First-principles data

BaNiGa4 (Pmma) was studied in DFT-r2SCAN, where its imaginary part of the interband dielectric function at 0.5 eV equals 42, its imaginary part of the interband dielectric function at 0.75 eV equals 28, its imaginary part of the interband dielectric function at 1 eV equals 30, its imaginary part of the interband dielectric function at 1.25 eV equals 29, its imaginary part of the interband dielectric function at 1.5 eV equals 27 and its imaginary part of the interband dielectric function at 2 eV equals 23.
Within DFT-r2SCAN, SrCaGa (Pnma) is found to have an imaginary part of the interband dielectric function at 0.5 eV of 63, an imaginary part of the interband dielectric function at 0.75 eV of 40, an imaginary part of the interband dielectric function at 1 eV of 28, an imaginary part of the interband dielectric function at 1.25 eV of 18, an imaginary part of the interband dielectric function at 1.5 eV of 14 and an imaginary part of the interband dielectric function at 2 eV of 7.6.
Within DFT-r2SCAN, Y2ZrInN (P4/mmm) is found to have an imaginary part of the interband dielectric function at 3 eV of 12 and an imaginary part of the interband dielectric function at 5 eV of 7.5.
Pd3Zn2Al2 (R-3m) was studied in DFT-r2SCAN, where its imaginary part of the interband dielectric function at 3 eV equals 4.6 and its imaginary part of the interband dielectric function at 5 eV equals 6.8.
Within DFT-r2SCAN, NiPt5Ag2 (I4/mmm) is found to have an imaginary part of the interband dielectric function at 3 eV of 11 and an imaginary part of the interband dielectric function at 5 eV of 4.7.
Within DFT-r2SCAN, HfMnRuPt (F-43m) is found to have an imaginary part of the interband dielectric function at 0.5 eV of 57, an imaginary part of the interband dielectric function at 0.75 eV of 44, an imaginary part of the interband dielectric function at 1 eV of 42, an imaginary part of the interband dielectric function at 1.25 eV of 32, an imaginary part of the interband dielectric function at 1.5 eV of 27 and an imaginary part of the interband dielectric function at 2 eV of 18.
Within DFT-r2SCAN, Y3ZnGa2 (P-3m1) is found to have an imaginary part of the interband dielectric function at 3 eV of 15 and an imaginary part of the interband dielectric function at 5 eV of 5.8.
Sc2Ni3 (Immm) was studied in DFT-r2SCAN, where its imaginary part of the interband dielectric function at 3 eV equals 14 and its imaginary part of the interband dielectric function at 5 eV equals 6.9.
Within DFT-r2SCAN, La2Au5Al8Si2 (Cmmm) is found to have an imaginary part of the interband dielectric function at 0.5 eV of 73, an imaginary part of the interband dielectric function at 0.75 eV of 53, an imaginary part of the interband dielectric function at 1 eV of 37, an imaginary part of the interband dielectric function at 1.25 eV of 24, an imaginary part of the interband dielectric function at 1.5 eV of 13 and an imaginary part of the interband dielectric function at 2 eV of 9.1.
Within DFT-r2SCAN, PdPt6Zn (P4/mmm) is found to have an imaginary part of the interband dielectric function at 0.5 eV of 121, an imaginary part of the interband dielectric function at 0.75 eV of 81, an imaginary part of the interband dielectric function at 1 eV of 56, an imaginary part of the interband dielectric function at 1.25 eV of 39, an imaginary part of the interband dielectric function at 1.5 eV of 35 and an imaginary part of the interband dielectric function at 2 eV of 21.
CaLa2Rh9 (R-3m) was studied in DFT-r2SCAN, where its imaginary part of the interband dielectric function at 3 eV equals 15 and its imaginary part of the interband dielectric function at 5 eV equals 8.1.
Within DFT-r2SCAN, BaMgAg3 (P63/mmc) is found to have an imaginary part of the interband dielectric function at 3 eV of 3.5 and an imaginary part of the interband dielectric function at 5 eV of 3.8.
Zn3Ga3Sn (P63/mmc) was studied in DFT-r2SCAN, where its imaginary part of the interband dielectric function at 3 eV equals 8.6 and its imaginary part of the interband dielectric function at 5 eV equals 1.9.
Within DFT-r2SCAN, Ca2Cu3ZnGe4 (P-4m2) is found to have an imaginary part of the interband dielectric function at 0.5 eV of 71, an imaginary part of the interband dielectric function at 0.75 eV of 31, an imaginary part of the interband dielectric function at 1 eV of 20, an imaginary part of the interband dielectric function at 1.25 eV of 19, an imaginary part of the interband dielectric function at 1.5 eV of 16 and an imaginary part of the interband dielectric function at 2 eV of 7.1.
CaCu4Al2 (I4/mmm) was studied in DFT-r2SCAN, where its imaginary part of the interband dielectric function at 3 eV equals 13 and its imaginary part of the interband dielectric function at 5 eV equals 5.6.
Within DFT-r2SCAN, ZrPdIn2 (Cmcm) is found to have an imaginary part of the interband dielectric function at 0.5 eV of 26, an imaginary part of the interband dielectric function at 0.75 eV of 24, an imaginary part of the interband dielectric function at 1 eV of 32, an imaginary part of the interband dielectric function at 1.25 eV of 33, an imaginary part of the interband dielectric function at 1.5 eV of 25 and an imaginary part of the interband dielectric function at 2 eV of 20.